| compound | symmetry | system | functional | remark | result |
|---|---|---|---|---|---|
| C16H8Cl2Cu2N4O2 | P-1 | electrons | HSE06+SOC | The electrons are so heavy that they may hop rather than move in bands, which the calculation assumes | maximum PF/τ at 300 K 2.9 ×10¹⁰ W/(m K² s); maximum PF/τ at 600 K 2.5 ×10¹⁰ W/(m K² s); maximum PF/τ at 900 K 1.9 ×10¹⁰ W/(m K² s) |
| AuZn (110) [Pm$\bar{3}$m]/AgInSe$_{2}$ (101) [I$\bar{4}$2d] stack | - | - | r2SCAN+rVV10 | this method failed a lab check: work of separation | interface separation energy 0.97 J m⁻² |